MACE-MPA-0 (machine-learned potential) gives HfZr2S6 [Immm] a volume of the unit cell of 366.6 Å³, a number of atoms in the cell of 18 and a volume per atom of 20.37 Å³. DFT (PBEsol) predicts that Mg2Si [Fm-3m] has a volume of the unit cell of 253.0 Å³ and a number of formula units Z of 4. LAK predicts that 4H-germanium [P6_3/mmc] has a conventional cell volume (8 atoms) of 194.1 Å³ and a volume per atom of 24.26 Å³. EAM (force field) gives Mo2Co5Pt [Amm2] (remark: doubtful: it relaxed to a cell whose proportions differ from the given one's by over 8%) a cell volume (Z = 2) of 203.3 Å³. PET-OMat-S (machine-learned potential) gives copper(II) molybdate-III (remark: not the ground state) a unit-cell volume (Z = 2) of 141.3 Å³ and a volume per atom of 11.77 Å³. HSE06 hybrid DFT predicts that IrPtNi4Al6 [I4mm] has a cell volume V (24 atoms) of 301.2 Å³ and a volume per atom of 12.55 Å³. MS1 gives BaZnBO3F [P-6] a cell volume (7 atoms) of 97.11 Å³ and a volume per atom of 13.87 Å³. r2SCAN meta-GGA predicts that Sc2BiSbO6 [R3] has a unit cell volume (hexagonal axes) of 434.6 Å³, a number of formula units Z of 3 and a volume per atom of 14.49 Å³. DFT (PBE) gives zinc-blende ScN [F-43m] a volume of the conventional unit cell (8 atoms) of 116.7 Å³. DFT (PBE) predicts that PtNiGe2 [P2_1/m] has a unit cell volume (Z = 2) of 122.8 Å³ and a volume per atom of 15.35 Å³. r2SCAN meta-GGA gives zirconium (Zr) [P6_3/mmc] a unit cell volume (4 atoms) of 94.36 Å³ and a volume per atom of 23.59 Å³. rev-vdW-DF2 gives TaPt2S3Se3 [Cm] a unit cell volume of 366.2 Å³ and a number of atoms in the cell of 18. r2SCAN meta-GGA gives LaInSe2 [R3m] a unit cell volume (hexagonal axes, 12 atoms) of 388.0 Å³ and a volume per atom of 32.33 Å³. DFT (PBE) predicts that aluminum antimonide (AlSb) [F-43m] has a unit cell volume of 242.0 Å³ and a number of atoms in the cell of 8. LDA+U gives Cd2Zn2STe3 [P3m1] a cell volume of 223.0 Å³ and a number of formula units Z of 1. DFT (PBEsol) predicts that Mg2AlSbN4 [Pmn2_1] has a volume of the conventional unit cell (Z = 2) of 201.5 Å³ and a volume per atom of 12.60 Å³. r2SCAN meta-GGA gives strontium trisulfide (SrS3) [Imm2] a volume of the unit cell of 218.9 Å³ and a number of atoms in the cell of 8. r²SCAN+rVV10 predicts that BaSr3I8 [R-3m] has a unit-cell volume (hexagonal axes) of 1686 Å³, a number of formula units Z of 3 and a volume per atom of 46.84 Å³. SevenNet-0+D3(BJ) (machine-learned potential) predicts that Cs2Li2ZrSe4 [C222] has a volume of the conventional unit cell of 547.6 Å³ and a number of atoms in the cell of 18. r²SCAN+U+rVV10 gives nickel tellurite (NiTeO3) [Pnma] a volume of the unit cell (Z = 4) of 231.0 Å³. PET-MAD-S 1.6 (machine-learned potential) gives Na2SnGeCl6 [R3] a unit cell volume (hexagonal axes) of 913.4 Å³, a number of formula units Z of 3 and a volume per atom of 30.45 Å³. r²SCAN+rVV10 predicts that MoSTe [R3m] has a volume of the conventional unit cell (hexagonal axes) of 191.9 Å³, a number of formula units Z of 3 and a volume per atom of 21.33 Å³. HSE06 hybrid DFT gives strontium metasilicate (SrSiO3) [R-3m] a cell volume (hexagonal axes) of 480.6 Å³ and a number of formula units Z of 9. r2SCAN meta-GGA predicts that indium monotelluride (InTe) [C2/m] has a unit cell volume of 915.6 Å³ and a number of atoms in the cell of 24. DFT (PBEsol) gives Sc8AsP5S2 [Immm] a volume of the conventional unit cell of 577.4 Å³ and a number of atoms in the cell of 32. MACE-MPA-0 (machine-learned potential) gives Ca6CN2Te [P4/mmm] a volume of the conventional unit cell of 211.4 Å³ and a number of atoms in the cell of 10. r2SCAN meta-GGA predicts that Ba2YAlO5 [P2_1/m] has a cell volume (18 atoms) of 289.1 Å³. DFT (PBEsol) gives Cd3STe2 [Imm2] a volume of the conventional unit cell of 368.2 Å³ and a number of atoms in the cell of 12. SevenNet-0 (machine-learned potential) predicts that CdZnO2 [P3m1] has a unit cell volume of 58.44 Å³ and a number of atoms in the cell of 4. r2SCAN meta-GGA predicts that BaAgZnGa2 [I-4m2] has a unit-cell volume of 226.9 Å³, a number of atoms in the cell of 10 and a volume per atom of 22.69 Å³. DFT (PBEsol) gives SnGe3 [Cmcm] a unit cell volume (16 atoms) of 410.9 Å³. r²SCAN+SOC gives Nb3WCN2 [Imm2] a unit cell volume (14 atoms) of 165.1 Å³.